DFT results

Compound & Space group & Case & Theory & Adsorption energy of whole CO2 in r2SCAN [eV] \\
\hline
Pt$_{3}$SnBi$_{5}$ intermetallic & P2/m, monoclinic & (013) slab & r²SCAN & -0.11 \\